DFT results

Formula	Symmetry	Theory	Mean Bader basin volume (Cs) [Å³]	Mean Bader basin volume (Re) [Å³]	Mean Bader basin volume (Br) [Å³]	Mean Bader basin volume (Cl) [Å³]
Cs2ReBrCl5	I4mm	r²SCAN+rVV10	35.3	13.6	34.0	30.1